Fe2 Ge1 Pd8 (C2/m) by r2SCAN -> density of states at the Fermi level 0.48 per eV per atom
Hf2 Mn1 Si2 (C2/m) by r2SCAN -> density of states at the Fermi level 0.53 per eV per atom
Li2 O8 Ti1 V3 (R-3m) by r²SCAN+U -> density of states at the Fermi level 0.089 per eV per atom
Au1 C1 Ti3 (P21/m) by r2SCAN -> density of states at the Fermi level 0.60 per eV per atom
As1 Pd8 Te2 (C2/m) by r2SCAN -> density of states at the Fermi level 0.37 per eV per atom
Mg2 Pt1 (Pnma) by r2SCAN -> density of states at the Fermi level 0.30 per eV per atom
Pd1 Rh1 Sb2 Sr1 (P4/nmm) by r2SCAN -> density of states at the Fermi level 0.48 per eV per atom
Li2Ca7TlN2 (Cmmm) by r2SCAN -> density of states at the Fermi level 0.51 per eV per atom
Ir4 La2 Mg1 Si3 (P-4m2) by r2SCAN -> density of states at the Fermi level 0.65 per eV per atom
Cr1 P1 Ti1 (P-62m) by r2SCAN -> density of states at the Fermi level 0.40 per eV per atom
Be8 Mo3 Ru1 (P3m1) by r2SCAN -> density of states at the Fermi level 0.30 per eV per atom
Ce2 Co1 In8 (P4/mmm) by r2SCAN -> density of states at the Fermi level 0.51 per eV per atom
Fe2 Ge2 Np1 (C2/m) by r2SCAN -> density of states at the Fermi level 0.51 per eV per atom
Hf5 Ir6 Sc1 (Immm) by r2SCAN -> density of states at the Fermi level 0.67 per eV per atom
Ag7 Ga2 In2 (C2/m) by r2SCAN -> density of states at the Fermi level 0.26 per eV per atom
Ba2 Bi3 Zn1 (Pmm2) by r²SCAN+rVV10 -> density of states at the Fermi level 0.54 per eV per atom